Calculated properties

When C16H14F3N5O (No. 4) is calculated with HSE, the calculated band gap is 4.47 eV. We ran HSE on wurtz-stannite GaCd2AgS4(110) (outermost layer Ag, subsurface S, from the bulk band edges) and found that its surface ionization energy is 6.52 eV. We ran r²SCAN on ordered AgMg0.5Hg0.5Cl3 (No. 146) and found that its electron density of states mass is 0.41 m_e, its effective density of conduction states at 300 K is 6.6e+18 per cm³, its distance to the next conduction band is 2.41 eV, its hole mass is 4.2 m_e, its hole density of states mass is 7.7 m_e and its effective density of valence states at 300 K is 5.3e+20 per cm³. When Pt3Ho5 (No. 193) is calculated with r²SCAN, the density is 12.70 g/cm³, the energy above competing phases is 34 meV/atom and the states at Fermi level is 0.83 per eV per atom. We ran r²SCAN on Zn9Pd2La3 (No. 71) and found that its calculated band gap is 0.00 eV. When ZnNa2SiS4 (No. 7) is calculated with HSE, the calculated least direct gap is 4.48 eV. When AlSc3C4 (No. 71) is calculated with r²SCAN, the shear modulus is 136 GPa and the Young's modulus is 323 GPa. When ordered LiMg0.5Zn0.5As (No. 115) is calculated with r²SCAN, the nearest neighbours (Li–As) is 2.58 Å, the nearest neighbours (Zn–As) is 2.58 Å and the nearest neighbours (Mg–As) is 2.65 Å. We ran r²SCAN+rVV10 on Zn(HSeO3)2·2H2O (No. 14) and found that its elastic constant (C44) is 29.4 GPa, its elastic constant (C55) is 11.8 GPa, its elastic constant (C66) is 24.9 GPa, its elastic constant (C15) is -6.0 GPa, its elastic constant (C25) is -8.1 GPa and its elastic constant (C35) is -6.9 GPa. We ran r²SCAN+rVV10 on CaNaBr3 (No. 148) and found that its volume is 30.5 Å³/atom. When C4N2S2BrCl (Pnma) is calculated with r²SCAN+rVV10, the electron mass (along a) is 2.9 m_e, the electron mass (along b) is 7.2 m_e and the electron mass (along c) is 47 m_e. When cubic perovskite MoBaO3 (-2% uniaxial deformation along [111]) is calculated with r²SCAN, the lowest optical phonon at the zone centre (negative if imaginary) is 141.5 cm⁻¹. When MoURbO6 (No. 74) is calculated with r²SCAN+U shifted to the HSE06 gap, the refractive index at long wavelengths is 2.38, the electronic permittivity is 5.65, the refractive index at 589 nm is 2.62, the birefringence at long wavelengths is 0.178, the birefringence at 589 nm is 0.427 and the onset of direct absorption at 1 per μm is 1.09 eV. We ran GGA-PBEsol on LaZnPO (R-3m) (remark: without LO-TO splitting) and found that its highest zone-center phonon is 412 cm-1. We ran r²SCAN+rVV10 with HSE06 band edges on the PbCl2(001) (Pnma)/SiO2(110) (I-42d) heterointerface and found that its valence offset (film less substrate) is 1.82 eV and its conduction offset (film less substrate) is -1.75 eV. When AuSO4 (No. 15) is calculated with r²SCAN shifted to the HSE06 gap, the calculated onset above band gap is 0.07 eV, the onset of direct absorption at 10 per μm is 2.48 eV, the direct absorption at 589 nm is 0.00 per μm and the efficiency of an ideal solar cell 0.5 μm thick by direct absorption is 6.0 %. We ran r²SCAN+rVV10 on La14.3Ta10.5Ge9.2O66 glass (remark: a learned potential made the glass; this method failed its lab check; its conductivities tend to be low) and found that its Allen-Feldman thermal conductivity (600 K) is 0.726 W/(m K). We ran r²SCAN+rVV10 on the C-terminated ζ-Fe2N-structured W2C(110)/NiAl(110) interface and found that its work of separation is 2.83 J/m², its work of adhesion (at most twice the metal's surface energy) is 2.83 J/m², its contact angle is 65 degrees and its spacing is 1.63 Å. When the SrMg2Bi2(10-11) (P-3m1)/PbTe(100) (Fm-3m) heterointerface is calculated with r²SCAN+rVV10 with HSE06 band edges, the valence offset (film less substrate) is 1.07 eV and the conduction offset (film less substrate) is 1.25 eV. When CuNaO (No. 139) (temperature: 300) is calculated with Boltzmann equation in r²SCAN+U, the mean lattice thermal conductivity in r2SCAN+U at 300 K is 5.35 W/(m K), the lattice thermal conductivity in its worst direction at 300 K by the Boltzmann equation in r2SCAN+U is 5.30 W/(m K), the ratio of the best direction's lattice thermal conductivity to the worst's at 300 K by the Boltzmann equation in r2SCAN+U is 1.01, the mean width of the phonons, as a share of their frequency, at 300 K by the Boltzmann equation in r2SCAN+U is 1.70 % and the share of the lattice thermal conductivity that is tunnelling between modes at 300 K by the Boltzmann equation in r2SCAN+U is 5.00 %. We ran r²SCAN on Pd2Ni (I4/mmm) (spins ferromagnetic) and found that its formation energy is -0.02 eV/atom. We ran rVV10 on Al3InP3N (No. 156) and found that its lowest optical phonon at the zone centre (negative if imaginary) is 57.67 cm⁻¹. Measurements on SiC (P63mc) find a linear thermal expansion coefficient of 4 10⁻⁶/K (4H). Measurements on SiC (phase not stated) find a Grüneisen parameter of 0.76 (high-temperature value, thermal expansion). We ran r²SCAN on 4H-SiC (P63mc) and found that its mean linear thermal expansion at 300 K is 2.5 ppm/K, its mean linear thermal expansion from 300 to 1000 K is 4.3 ppm/K, its fully quasi harmonic thermal expansion at 300 K is 2.5 ppm/K, its mean Gruneisen parameter at 300 K is 0.77, its thermal pressure at 300 K is 1.6 MPa/K and its zero point swelling is 0.81 % of volume. We ran r²SCAN+D3(BJ) on HfZrSe2Te2 (C2/m) and found that its density of states within about 0.2 eV of the Fermi level is 0.090 states/eV per atom.